Calculated properties

We ran PBEsol on Sr4Bi3 (space group I-43d) and found that its unit cell volume is 1012 Å³ and its number of atoms in the cell is 28.
We ran PBEsol on DyCuSb2 (space group P4/nmm) and found that its volume of the unit cell (Z = 2) is 175.2 Å³.
When V3CrMn (space group Cmcm) is calculated with PET-OMat-S (machine-learned potential), the volume of the conventional unit cell (Z = 4) is 246.7 Å³.
When ScAl3N4 (space group Pmn21) is calculated with r2SCAN, the unit-cell volume is 180.5 Å³ and the number of formula units Z is 2.
We ran r2SCAN on Pt15Sc16SbO56 (space group R-3m) and found that its unit cell volume (hexagonal axes) is 2896 Å³ and its number of formula units Z is 3.
We ran HSE06 on Zr4V2C3 (space group P31m) and found that its unit-cell volume is 133.0 Å³ and its number of atoms in the cell is 9.
When Li3NiSi (space group R3m) is calculated with r2SCAN, the unit-cell volume (hexagonal axes, Z = 3) is 192.3 Å³.
When Ba2IrHgN (space group P4/mmm) is calculated with MACE-MPA-0 (machine-learned potential), the unit cell volume is 139.2 Å³, the number of atoms in the cell is 5 and the volume per atom is 27.84 Å³.
We ran MACE-MPA-0 (machine-learned potential) on Ga6Sb5As (space group P3m1) and found that its cell volume is 346.1 Å³, its number of atoms in the cell is 12 and its volume per atom is 28.84 Å³.
We ran r2SCAN+rVV10 on KNbO2 (space group R-3m) and found that its cell volume V (hexagonal axes) is 301.4 Å³, its number of atoms in the cell is 24 and its volume per atom is 12.56 Å³.
When Zr4HfO10 (space group R-3m) is calculated with PBEsol, the unit cell volume (hexagonal axes) is 485.8 Å³ and the number of formula units Z is 3.
When LiTl11Pa4F32 (space group Cm) is calculated with PBE0, the volume of the conventional unit cell (Z = 2) is 1884 Å³.
When Ta3Ru4Al (space group Cmmm) is calculated with SevenNet-0 (machine-learned potential), the volume of the unit cell (Z = 2) is 245.4 Å³.
We ran r2SCAN+rVV10 on half-Heusler NbCoSb and found that its cell volume V (Z = 4) is 208.6 Å³ and its volume per atom is 17.38 Å³.
When NiPtAl2 (space group Fm-3m) is calculated with HSE06, the unit cell volume is 210.5 Å³ and the number of formula units Z is 4.
We ran r2SCAN on In2NiF4 (space group I4/mmm) (remark: not the ground state) and found that its volume of the conventional unit cell (Z = 2) is 231.7 Å³.